{"compound": "In0.0625Al0.125Ga0.8125As/AlxGa1−xAs (x = 0.5) heterojunction grown on GaAs(001)", "method": "HSE06 + SOC", "CBO (Al0.5Ga0.5As − In0.0625Al0.125Ga0.8125As) [eV]": 0.349, "VBO (In0.0625Al0.125Ga0.8125As − Al0.5Ga0.5As) [eV]": 0.248, "computed energy gap of In0.0625Al0.125Ga0.8125As [eV]": 1.359, "computed energy gap of Al0.5Ga0.5As [eV]": 1.956}
{"compound": "ordered Hg0.5Cd0.5Se0.5S0.5", "space_group": "R3m", "method": "r2SCAN+rVV10", "phonon band center [cm-1]": 136, "Debye temperature θD from the average phonon frequency [K]": 261, "largest gap in the phonon spectrum [cm-1]": 42, "zero-point vibrational energy (ZPVE) [meV atom⁻¹]": 25.3, "cv at 298 K [J g⁻¹ K⁻¹]": 0.224}